Q: What does HSE06+D3 give for mercurous fluoride (I4/mmm, no. 139) (at 1.5 GPa) (remark: without LO-TO splitting)?
A: The highest Γ-point phonon frequency is 350 cm^-1.

Task: estimate the r2SCAN meta-GGA result for the (001) surface of Sr4Ca3Sn3N2 (Cmmm) (ending in Sr2Sn3 over Sr2Ca3N2).
Answer: electron work function 3.5 eV

Task: estimate the PBEsol+DMFT at 600 K with a fixed double counting result for TiHfN (Cmmm, no. 65).
Answer: relative DMFT spectral weight of the magnetic ions at the poorer gap edge (taken as 0 for no gap or a gap set by a wide band) 0.00 %

Q: What does r2SCAN meta-GGA give for Rh2CaSi2 (I4/mmm, no. 139)?
A: The interband part of Im ε(ω) at a photon energy of 0.5 eV is 23, the interband part of Im ε(ω) at a photon energy of 0.75 eV is 30, the interband part of Im ε(ω) at a photon energy of 1 eV is 28, the interband part of Im ε(ω) at a photon energy of 1.25 eV is 18, the interband part of Im ε(ω) at a photon energy of 1.5 eV is 21 and the interband part of Im ε(ω) at a photon energy of 2 eV is 15.

Task: estimate the HSE06 hybrid DFT result for cristobalite-like boron phosphate.
Answer: calculated smallest direct gap 9.77 eV

Q: What does r2SCAN meta-GGA give for PdLa3 (Pnma, no. 62)?
A: The ⟨q_Bader⟩(La) is 0.62 e and the ⟨q_Bader⟩(Pd) is -1.85 e.

Task: estimate the r2SCAN+rVV10 result for C10H14MgN4O8 (P-1, no. 2).
Answer: bulk modulus B 21 GPa

Task: estimate the r2SCAN meta-GGA result for Zr3Ni on amorphous HfSiO4 (remark: a learned potential made the glass).
Answer: Φ_m,vac (separated metal slab) 3.273 eV and work of separation with slabs frozen at the interface geometry 2.761 J m-2

Task: estimate the HSE06 hybrid DFT result for CuDyOSe (P4/nmm, no. 129) (remark: 4f levels left out).
Answer: calculated electronic band gap 2.4 eV

Task: estimate the DFT (PBEsol) result for Al2InNP2 (I-4m2, no. 119).
Answer: lowest Γ-point phonon frequency excluding acoustic modes (imaginary reported as negative) 80.04 cm^-1, orientation-averaged phonon thermal conductivity at 300 K 13.89 W/m·K, in-plane (⊥ c) lattice thermal conductivity at 300 K 17.27 W/m·K and average lattice thermal conductivity of the isotopically pure crystal at 300 K 13.91 W/m·K

Q: What does r2SCAN meta-GGA give for Cu2Nd4O7 (C2/m, no. 12) (at 300 K)?
A: The lattice thermal conductivity (k_L) is 2.9 W/m·K, the monoisotopic lattice thermal conductivity is 3.0 W/m·K, the lattice thermal conductivity at a crystallite size of 100 nm is 2.4 W/m·K, the thermal diffusivity of the lattice is 1.3 mm²/s, the volumetric heat capacity at constant volume is 2.35 MJ/(m³ K) and the anharmonic linewidth/frequency (heat-capacity-weighted, %) is 5.3.

Q: What does HSE06 hybrid DFT give for V on In's site in wurtzite InN (P63mc) (remark: further charges may be stable)?
A: The ε(+1/+2) − E_v is 0.66 eV, the E_c − ε(+1/+2) is 0.02 eV, the ε(0/+1) − E_v is 0.67 eV and the donor ionization energy (0/+1) is 0.00 eV.

Task: estimate the r2SCAN+rVV10 result for iridium triarsenide (Im-3, no. 204).
Answer: calculated width of the largest electronic gap close to E_F 0.392 eV and calculated electronic gap between occupied and empty levels 0.392 eV

Q: What does r2SCAN meta-GGA give for Co13Ni2 (P-1)?
A: The log-log slope of magnetic moment versus volume is 0.46 and the bulk modulus B is 203 GPa.

Q: What does r2SCAN meta-GGA give for Al4GaCu (I4_1/amd, no. 141)?
A: The elastic stiffness constant C11 is 125 GPa, the elastic stiffness constant C12 is 69.4 GPa, the elastic stiffness constant C13 is 65.8 GPa, the elastic stiffness constant C33 is 134 GPa, the elastic stiffness constant C44 is 54.5 GPa and the elastic stiffness constant C66 is 46.6 GPa.

Q: What does r2SCAN meta-GGA give for Cu2PbNaBr6 (C2/c, no. 15)?
A: The T_N is 24 K, the T_MFA is 148 K and the Weiss temperature is 147 K.